Calculated properties

[EAM (force field)] Co₃Fe₃Ni (No. 42): unit cell volume = 317.6 Å³, number of atoms in the cell = 28, volume per atom = 11.34 Å³
[r2SCAN+rVV10] ScTiFe4 (F-43m) (remark: doubtful): unit cell volume (Z = 4) = 331.8 Å³
[r²SCAN] chalcopyrite As₂SnZn: unit cell volume = 404.9 Å³, number of atoms in the cell = 16
[revPBE] GeLi₂O₃ (No. 36): unit cell volume (Z = 4) = 274.1 Å³